Computed values

ZnSb2O6 (P4_2/mnm); r2SCAN; magnetic moment: 0.00 μB per formula unit
L12 Ni3Pt (Pm-3m); PBE; magnetic moment: 2.46 μB/formula unit
Fr2AgBiBr6 (Fm-3m); HSEsol; magnetic moment per formula unit: 0.00 μB
Y2TeS2 (Immm); r2SCAN; total magnetic moment per formula unit: 0.00 μB
Cu7AgF12 (R-3); r2SCAN+U; net moment: 4.0 μB per formula unit
SrAg5Bi3 (P-3); r2SCAN; net magnetic moment: 0.00 μB/formula unit
K2Zr(BO3)2 (R-3m); r2SCAN; magnetic moment: 0.00 μB/formula unit
PtNi2 (P1); r2SCAN; total spin moment: 2.0 μB/formula unit
Sr2UN3Cl (P-6m2); r2SCAN; total magnetic moment: 0.00 μB per formula unit
NiNd2KO5 (Immm); r2SCAN+U (remark: 4f moments left out); net moment: 1.00 μB/formula unit
CoIr2 (C2/m); LDA (remark: other calculations of this phase find no net moment); net moment per formula unit: 1.48 μB
Ga4ZnMn5 (P4/mmm); HSE03; net magnetic moment: 18.43 μB per formula unit
YFe7Co3 (R-3c); PBE (remark: another spin order may be lower); net moment: 22.12 μB per formula unit
V3Os (Fm-3m); r2SCAN; magnetic moment: 0.00 μB per formula unit
InBaKBr4 (Cc); r2SCAN+rVV10; total spin moment: 0.00 μB/formula unit
SnMnIn2Te4 (I-42m); PBEsol; net moment per formula unit: 0.00 μB